Simulation summary

rev-vdW-DF2 run on LaPtBi2 in P4/nmm finished: density of states within about 0.2 eV of the Fermi level = 0.704 states/eV per atom
r2SCAN+rVV10 run on CsCeSeF2 in Cmcm finished: field gradient Vzz (F) = 0.24 ×10²¹ V/m², field gradient's asymmetry (F) = 0.13